First-principles data

SrCaAl2Si2 (P-3m1); r²SCAN; mean ε2 over 800–2500 nm (interband only, no Drude term) 9.5
Sr2PtGeN (P2_1/m); r²SCAN; mean ε2 over 800–2500 nm (interband only, no Drude term) 15